According to r2SCAN+rVV10, orthorhombic ScAlN$_2$(010) [wurtzite (10-10)] deposited on tetragonal SnO$_2$(100) has a work of separation per unit area of 3.27 J m⁻², a shortest film–substrate distance of 2.18 Å and an interface dipole of -3.08 eV.
According to r2SCAN, the (201) surface of Th3Si2 [P4/mbm] has a WF of 3.30 eV.
According to r2SCAN+U, BaVSi$_2$O$_7$ [Cmcm, no. 63] has an O 2p electron count per atom (filled states) of 5.1 and a VBM-referenced center of mass of the occupied O 2p partial DOS of -4.17 eV.
According to r2SCAN + spin-orbit coupling, electron carriers in Dion–Jacobson layered perovskite CsSr$_2$Nb$_3$O$_{10}$ has a S at carrier concentration 1e+18 cm⁻³ and T = 300 K of -433 μV/K, a S at carrier concentration 1e+19 cm⁻³ and T = 300 K of -235 μV/K and a S at carrier concentration 1e+20 cm⁻³ and T = 300 K of -58 μV/K.